Compound & Space group & System & Functional & Remark & Mean atomic volume [A^3/atom] \\
\hline
Cr1 V1 & Cmmm & - & PET-MAD-S 1.6 (machine-learned potential) & - & 12.3 \\
LuMgTiH7 & P4mm & - & r2SCAN+rVV10 & - & 8.1 \\
Cl6 Cs2 Hf1 Hg1 & R3̄m & - & r2SCAN+rVV10 & - & 38.9 \\
Ba2 Bi1 O6 Os1 & R3̄ & 3 GPa & HSE06 & not the ground state & 15.0 \\
Ag3 As2 Cs1 Rb2 & R3̄m & biaxial ε∥ = -4.5%, (0001) plane & HSE06 & - & 30.1 \\
LaIr3Pd2 & P6/mmm & - & r2SCAN & - & 17.8 \\
Hf2 N1 Y1 & P6₃/mmc & - & r2SCAN & - & 19.2 \\
As3 Ga1 In4 P2 & R3m & 1 GPa & r2SCAN & - & 25.9 \\
Al1 Sc1 Se3 & Cmc2₁ & - & PET-MAD-S 1.6+D3(BJ) (machine-learned potential) & - & 23.5 \\
PdTe5 & C2/m & - & r2SCAN & - & 29.9 \\
Mg3Sc4Ta & P4/mmm & - & PET-OMat-S (machine-learned potential) & - & 22.7 \\
C1 Sc3 Zn1 & R3̄c & - & r2SCAN & - & 17.9 \\